DFT results

formula	symmetry	system	functional	remark	mean electron mass [m_e]	observed
LiN2HO6	C2/c	-	r2SCAN	-	6.50	-
C5H13ClN2O	P21	-	r2SCAN+rVV10	-	7.20	-
Cs3SnPSe7	P-1	-	r2SCAN+rVV10	-	1.10	-
BaYSe2F	P4/mmm	-	r2SCAN+rVV10	-	0.36	-
CrCeCsO4	Imma	-	r2SCAN+U	-	48.00	-
MgSeO4	I-4	-	r2SCAN	-	0.68	-
Ra2CuP2O8	C2/m	-	r2SCAN	-	18.00	-
GaNiO3	P-1	-	r2SCAN+U	-	2.90	-
SrFe3P3O12	Imma	-	r2SCAN+U	-	32.00	-
TiLiNO	P-6m2	-	PBEsol	doubtful	0.72	-
HfSe2Cl2	P-1	-	rVV10	-	0.91	-
PaCe3Li3S8	R-3m	-	r2SCAN	-	2.40	-
Sb2Te2O7	C2/m	-	LDA	-	0.97	-
Zn4Cd2S2TeSe3	Cm	-	r2SCAN	-	0.13	-
RhYTe	F-43m	-	LDA	-	0.17	-
SnGe4S3Te2	R3m	-	TPSS	-	0.28	-
NbTlB2O6	Pna21	-	r2SCAN	-	1.20	-
33R-SiC	R3m	at 4 GPa	GFN1-xTB (tight binding)	-	0.57	SiC (phase not stated) at ambient pressure: electron mass = 0.6 m_e (mean value)
Sn2Ge2S3Se5	Pm	-	PBEsol+D3	-	0.44	-
AgSr2O2F	R-3m	-	r2SCAN	-	0.80	-
NaCsS	R-3m	-	r2SCAN	-	0.36	-
UGaNaCl6	P-31c	-	r2SCAN+U	-	28.00	-